## EuGe2-type BaSi₂
isotropic Eliashberg theory in PBEsol results
superconducting temperature by isotropic Eliashberg theory: 0.4 K
experiment: superconducting temperature = 6.8 K (EuGe2 type)

## beta-Ga
isotropic Eliashberg theory in r²SCAN results
remark: relaxed again into space group Cmcm
superconducting temperature by isotropic Eliashberg theory: 5.9 K
experiment: superconducting temperature = 6.2 K (β, magnetic)